Within r2SCAN+U+rVV10, RbCuBr3 in I4/mmm is found to have an ε1 at 633 nm of 0.85 and an imaginary part of the dielectric constant at a wavelength of 633 nm of 2.6.
Within DFT (r2SCAN), Y3NiAl in Pnma is found to have an ε1 at 633 nm of -2.6 and an imaginary part of the dielectric constant at a wavelength of 633 nm of 16.
Within DFT (r2SCAN), HfTi2P in Cmcm is found to have an ε1 at 633 nm of 2.0 and an imaginary part of the dielectric constant at a wavelength of 633 nm of 19.
Within DFT (r2SCAN), Y3Rh8Sn in R3m is found to have an ε1 at 633 nm of -16 and an imaginary part of the dielectric constant at a wavelength of 633 nm of 28.
Within DFT (r2SCAN), Hf2PdGa in P4/mmm is found to have an ε1 at 633 nm of -0.18 and an imaginary part of the dielectric constant at a wavelength of 633 nm of 19.
Sr3PtZn in P2_1/m was studied in DFT (r2SCAN), where its ε1 at 633 nm equals -4.9 and its imaginary part of the dielectric constant at a wavelength of 633 nm equals 7.7.
Within DFT (r2SCAN), Ag4SnSb in P4mm is found to have an ε1 at 633 nm of -4.0 and an imaginary part of the dielectric constant at a wavelength of 633 nm of 16.
Within DFT (r2SCAN), Fe5Ni3 in Fmmm is found to have an ε1 at 633 nm of -5.1 and an imaginary part of the dielectric constant at a wavelength of 633 nm of 22.